r2SCAN run on CoNiZnGa (F-43m) finished: reflectivity at 450 nm = 45 %, reflectivity at 550 nm = 53 %, reflectivity at 633 nm = 63 %, reflectivity at 650 nm = 63 %
r2SCAN run on In1 Pd1 Rh1 Zn1 (No. 47) finished: reflectivity at 450 nm = 49 %, reflectivity at 550 nm = 52 %, reflectivity at 633 nm = 55 %, reflectivity at 650 nm = 56 %
r2SCAN run on americium oxychloride (No. 129) finished: reflectivity at 450 nm = 15 %, reflectivity at 550 nm = 13 %, reflectivity at 633 nm = 12 %, reflectivity at 650 nm = 12 %
r2SCAN run on Al1 Ca2 Cu3 Ga4 (No. 115) finished: reflectivity at 450 nm = 47 %, reflectivity at 550 nm = 63 %, reflectivity at 633 nm = 61 %, reflectivity at 650 nm = 63 %
r2SCAN run on TiFeCoZn (Pmmm) finished: reflectivity at 450 nm = 58 %, reflectivity at 550 nm = 57 %, reflectivity at 633 nm = 54 %, reflectivity at 650 nm = 54 %
r2SCAN run on Ni6 Pt1 Sb1 (No. 187) finished: reflectivity at 450 nm = 55 %, reflectivity at 550 nm = 63 %, reflectivity at 633 nm = 65 %, reflectivity at 650 nm = 65 %
r2SCAN run on Ag6GaAl (R-3) finished: reflectivity at 450 nm = 69 %, reflectivity at 550 nm = 75 %, reflectivity at 633 nm = 77 %, reflectivity at 650 nm = 77 %
r2SCAN run on HfGaAl (Cmmm) finished: reflectivity at 450 nm = 54 %, reflectivity at 550 nm = 54 %, reflectivity at 633 nm = 53 %, reflectivity at 650 nm = 53 %
r2SCAN run on C2 La4 N5 (No. 12) finished: reflectivity at 450 nm = 25 %, reflectivity at 550 nm = 23 %, reflectivity at 633 nm = 26 %, reflectivity at 650 nm = 26 %
r2SCAN run on Ga2 La2 Pd3 Pt1 (No. 156) finished: reflectivity at 450 nm = 40 %, reflectivity at 550 nm = 39 %, reflectivity at 633 nm = 49 %, reflectivity at 650 nm = 53 %
r2SCAN run on MgGa4Al (C2/m) finished: reflectivity at 450 nm = 86 %, reflectivity at 550 nm = 86 %, reflectivity at 633 nm = 81 %, reflectivity at 650 nm = 81 %
r2SCAN run on Au2 Ba1 Zn3 (No. 12) finished: reflectivity at 450 nm = 62 %, reflectivity at 550 nm = 69 %, reflectivity at 633 nm = 70 %, reflectivity at 650 nm = 71 %
r2SCAN run on Ru5 Sc4 V1 (No. 123) finished: reflectivity at 450 nm = 51 %, reflectivity at 550 nm = 53 %, reflectivity at 633 nm = 53 %, reflectivity at 650 nm = 53 %
r2SCAN run on C5 Nb5 Zr1 (No. 12) finished: reflectivity at 450 nm = 46 %, reflectivity at 550 nm = 53 %, reflectivity at 633 nm = 53 %, reflectivity at 650 nm = 52 %
r2SCAN run on Ge2 Mg2 Sr1 Zn2 (No. 166) finished: reflectivity at 450 nm = 59 %, reflectivity at 550 nm = 51 %, reflectivity at 633 nm = 54 %, reflectivity at 650 nm = 53 %
r2SCAN run on Au1 Ba4 Pt1 (No. 123) finished: reflectivity at 450 nm = 14 %, reflectivity at 550 nm = 45 %, reflectivity at 633 nm = 61 %, reflectivity at 650 nm = 63 %
r2SCAN+rVV10 run on I1 Nb1 S4 (No. 15) finished: reflectivity at 450 nm = 24 %, reflectivity at 550 nm = 21 %, reflectivity at 633 nm = 27 %, reflectivity at 650 nm = 28 %
r2SCAN run on Mg1 Pt2 Si1 (No. 63) finished: reflectivity at 450 nm = 48 %, reflectivity at 550 nm = 48 %, reflectivity at 633 nm = 51 %, reflectivity at 650 nm = 53 %
r2SCAN run on Sr3Cu4Ag2 (C2/m) finished: reflectivity at 450 nm = 52 %, reflectivity at 550 nm = 57 %, reflectivity at 633 nm = 57 %, reflectivity at 650 nm = 57 %
r2SCAN run on La1 Pd10 Pt2 (No. 69) finished: reflectivity at 450 nm = 58 %, reflectivity at 550 nm = 59 %, reflectivity at 633 nm = 61 %, reflectivity at 650 nm = 62 %
r2SCAN+U+rVV10 run on F2 Ni1 Pd1 (No. 166) finished: reflectivity at 450 nm = 33 %, reflectivity at 550 nm = 42 %, reflectivity at 633 nm = 47 %, reflectivity at 650 nm = 48 %
r2SCAN run on Au1 Mg1 Pt1 Zn1 (No. 216) finished: reflectivity at 450 nm = 63 %, reflectivity at 550 nm = 59 %, reflectivity at 633 nm = 75 %, reflectivity at 650 nm = 79 %
r2SCAN run on Al6 La1 Pd4 (No. 187) finished: reflectivity at 450 nm = 49 %, reflectivity at 550 nm = 59 %, reflectivity at 633 nm = 63 %, reflectivity at 650 nm = 64 %
r2SCAN run on Mg4In3Ga2 (C2/m) finished: reflectivity at 450 nm = 79 %, reflectivity at 550 nm = 78 %, reflectivity at 633 nm = 73 %, reflectivity at 650 nm = 73 %
r2SCAN run on O7 Pt2 Zn2 (No. 227) finished: reflectivity at 450 nm = 18 %, reflectivity at 550 nm = 13 %, reflectivity at 633 nm = 14 %, reflectivity at 650 nm = 14 %
r2SCAN+rVV10 run on Bi3 In1 Pd1 (No. 12) finished: reflectivity at 450 nm = 67 %, reflectivity at 550 nm = 69 %, reflectivity at 633 nm = 69 %, reflectivity at 650 nm = 69 %
r2SCAN run on Ca1 Cu1 Ge3 Sr1 (No. 69) finished: reflectivity at 450 nm = 47 %, reflectivity at 550 nm = 45 %, reflectivity at 633 nm = 43 %, reflectivity at 650 nm = 42 %
r2SCAN run on IrCu2Zn6 (P-3m1) finished: reflectivity at 450 nm = 62 %, reflectivity at 550 nm = 64 %, reflectivity at 633 nm = 68 %, reflectivity at 650 nm = 69 %
r2SCAN run on Y2NiAg (Amm2) finished: reflectivity at 450 nm = 51 %, reflectivity at 550 nm = 59 %, reflectivity at 633 nm = 57 %, reflectivity at 650 nm = 57 %
r2SCAN run on Zr6CON (P42nm) finished: reflectivity at 450 nm = 41 %, reflectivity at 550 nm = 43 %, reflectivity at 633 nm = 44 %, reflectivity at 650 nm = 45 %
r2SCAN+rVV10 run on La2PtTe (R3m) finished: reflectivity at 450 nm = 34 %, reflectivity at 550 nm = 26 %, reflectivity at 633 nm = 19 %, reflectivity at 650 nm = 21 %
r2SCAN run on Ga3 Rh1 (No. 136) finished: reflectivity at 450 nm = 52 %, reflectivity at 550 nm = 52 %, reflectivity at 633 nm = 50 %, reflectivity at 650 nm = 49 %